First-principles data

| compound | space group | theory | remark | result |
|---|---|---|---|---|
| Rb2Be2O3 | Pnma, orthorhombic | r2SCAN+rVV10 | - | unit cell volume (Z = 4) 429.0 Å³; volume per atom 15.32 Å³ |
| TaSbO5 | P2/m, monoclinic | MACE-MPA-0 (machine-learned potential) | - | unit cell volume 199.3 Å³; number of formula units Z 2 |
| Ca2AgAu5Ga4 | Immm | r2SCAN+SOC | - | unit cell volume 462.8 Å³; number of atoms in the cell 24 |
| RuAg | P-6m2, hexagonal | PBE | - | unit cell volume (2 atoms) 31.64 Å³; volume per atom 15.82 Å³ |
| Na3Ag2Cl5 | C2/m, monoclinic | AM05 | - | unit cell volume 434.1 Å³; number of formula units Z 2 |
| Zn4HgO5 | I4/m, tetragonal | PBEsol | - | unit cell volume 213.2 Å³; number of atoms in the cell 20; volume per atom 10.66 Å³ |
| MoSSe | P6_3mc, hexagonal | GFN1-xTB (tight binding) | doubtful: it relaxed to a cell whose proportions differ from the given one's by over 8% | unit cell volume (Z = 2) 113.5 Å³; volume per atom 18.91 Å³ |
| LiZnPS4 | I-4, tetragonal | PBEsol | - | unit cell volume 290.5 Å³; number of formula units Z 2 |
| FeB-type YPt | - | MACE-MPA-0 (a learned potential that was trained on PBE), at its own relaxed structure and not DFT's | - | unit cell volume (8 atoms) 179.6 Å³ |
| Nb2AuC | P6_3/mmc, hexagonal | HISS | - | unit cell volume (8 atoms) 117.7 Å³ |
| TiTaRu2 | Fm-3m, cubic | PET-OMAD-S (machine-learned potential) | - | unit cell volume 237.5 Å³; number of formula units Z 4 |
| Ta3Be2 | P4/mbm, tetragonal | r2SCAN+rVV10 | - | unit cell volume (10 atoms) 139.8 Å³ |
| cubic Sc2O3 | Ia-3, cubic | PET-OMAD-S (machine-learned potential) | - | unit cell volume (Z = 16) 938.8 Å³ |
| CaGa2Sb2 | R-3m, rhombohedral | PET-OMat-S (machine-learned potential) | - | unit cell volume (hexagonal axes, Z = 3) 433.5 Å³; volume per atom 28.90 Å³ |
| ScInO3 | I4/mcm, tetragonal | PET-OMat-S (machine-learned potential) | - | unit cell volume 261.5 Å³; number of atoms in the cell 20; volume per atom 13.07 Å³ |
| Bi4MgTe7 | P-3m1, trigonal | HSE06+D3 | - | unit cell volume 373.2 Å³; number of atoms in the cell 12 |
| VCo2NiSi2 | P2_1/m, monoclinic | SevenNet-l3i5 (machine-learned potential) | - | unit cell volume (Z = 2) 138.4 Å³; volume per atom 11.54 Å³ |
| SnSiGeO6 | P1, triclinic | r2SCAN | - | unit cell volume (Z = 1) 129.3 Å³ |
| LaAg2Bi2 | P4/nmm, tetragonal | r2SCAN+rVV10 | - | unit cell volume (10 atoms) 271.7 Å³; volume per atom 27.17 Å³ |
| NiAuIn2 | C2/m, monoclinic | PET-OMat-S (machine-learned potential) | - | unit cell volume (24 atoms) 489.0 Å³; volume per atom 20.38 Å³ |
| ScSi2 | I4_1/amd, tetragonal | r2SCAN | - | unit cell volume 405.1 Å³; number of formula units Z 8; volume per atom 16.88 Å³ |
| Ca4As2BrI | R-3m | PBEsol | - | unit cell volume (hexagonal axes) 687.9 Å³; number of formula units Z 3; volume per atom 28.66 Å³ |
| Ag6NiRh2Au3 | Cmmm, orthorhombic | PBEsol | - | unit cell volume (Z = 2) 376.4 Å³ |
| Ti2CN4 | P-3m1, trigonal | HSE06 | - | unit cell volume 72.69 Å³; number of atoms in the cell 7 |
| Ba2PI | R-3m, rhombohedral | PBE | - | unit cell volume (hexagonal axes) 492.1 Å³; number of atoms in the cell 12 |
| CaSi2Ge2 | P-3m1, trigonal | revPBE+D3(BJ) | - | unit cell volume (Z = 1) 100.0 Å³ |
| ZnAlSbTe | P222_1, orthorhombic | r2SCAN | - | unit cell volume 232.8 Å³; number of atoms in the cell 8 |
| Cs2Au2ZnHgTe4 | C222 | PBEsol | - | unit cell volume 700.2 Å³; number of formula units Z 2 |
| CuGeF6 | P2_1/c, monoclinic | r2SCAN | - | unit cell volume 364.2 Å³; number of formula units Z 4; volume per atom 11.38 Å³ |
| AgGeSiTe4 | P1, triclinic | r2SCAN+rVV10 | - | unit cell volume (Z = 2) 421.7 Å³; volume per atom 30.12 Å³ |
| CaLa2TiO6 | C2/m, monoclinic | HSE06 | - | unit cell volume 270.8 Å³; number of atoms in the cell 20; volume per atom 13.54 Å³ |
| VRe | P21/m | r2SCAN | - | unit cell volume 55.65 Å³; number of atoms in the cell 4 |